{"compound": "rhombohedral LaHfP₂", "space_group": "#166", "method": "DFT (r2SCAN)", "c13 [GPa]": 79.17, "c33 [GPa]": 185.9, "c44 [GPa]": 90.51, "ν (Hill average)": 0.244, "polycrystalline longitudinal sound velocity [km s⁻¹]": 5.277, "v_t (polycrystal) [km s⁻¹]": 3.069}
{"compound": "tetragonal Cr₇Pb", "space_group": "#139", "system": "constrained to the Cr₇Ga lattice", "method": "DFT (r2SCAN)", "remark": "doubtful", "c13 [GPa]": 84.67, "c33 [GPa]": 267.3, "c44 [GPa]": 121.5, "highest spin moment of any atom [μB]": 3.088, "ν (Hill average)": 0.179, "polycrystalline longitudinal sound velocity [km s⁻¹]": 5.553}
{"compound": "trigonal RuCoPbO₆", "space_group": "#149", "method": "DFT (PBEsol)", "c13 [GPa]": 49.08, "c33 [GPa]": 77.64, "c44 [GPa]": 48.99, "highest spin moment of any atom [μB]": 0.543, "ν (Hill average)": 0.260, "polycrystalline longitudinal sound velocity [km s⁻¹]": 4.730}
{"compound": "trigonal PtNi₂Cu₃", "space_group": "#156", "method": "DFT (PBEsol)", "c13 [GPa]": 124.4, "c33 [GPa]": 339.8, "c44 [GPa]": 67.22, "highest spin moment of any atom [μB]": 0.415, "ν (Hill average)": 0.318, "polycrystalline longitudinal sound velocity [km s⁻¹]": 5.212}
{"compound": "tetragonal Lu₂SbTe", "space_group": "#123", "method": "DFT (PBEsol)", "c13 [GPa]": 14.73, "c33 [GPa]": 189.0, "c44 [GPa]": 22.34, "ν (Hill average)": 0.267, "polycrystalline longitudinal sound velocity [km s⁻¹]": 3.651, "v_t (polycrystal) [km s⁻¹]": 2.058}
{"compound": "rhombohedral InGaSTe", "space_group": "#160", "method": "rVV10", "c13 [GPa]": 13.72, "c33 [GPa]": 40.29, "c44 [GPa]": 8.27, "ν (Hill average)": 0.284}
{"compound": "tetragonal Pt₂CuZn", "space_group": "#139", "method": "DFT (PBEsol)", "c13 [GPa]": 192.3, "c33 [GPa]": 230.3, "c44 [GPa]": 100.8, "ν (Hill average)": 0.354, "polycrystalline longitudinal sound velocity [km s⁻¹]": 4.398, "v_t (polycrystal) [km s⁻¹]": 2.091}